Simulation summary

1. Al2Ca3Ge4 [C2/m]: HSE06 calculated VBM–CBM gap 0.0 eV
2. F6Fr2KYb [Fm-3m]: HSE06 calculated VBM–CBM gap 6.8 eV
3. BCd2Cl2O3Rb [R32]: HISS calculated VBM–CBM gap 5.0 eV
4. Al2O7Ti2 [C2/c], uniaxial [001] strain of +1.5%: HSE12 calculated VBM–CBM gap 5.9 eV